When MgPtF₆ (space group R3̄) is calculated with DFT (r2SCAN), the E(VB) − E(VB−1) is 0.07 eV.

We ran DFT (r2SCAN) on TlBa₂ReN₄ (space group P2₁/m) and found that its E(VB) − E(VB−1) is 0.00 eV.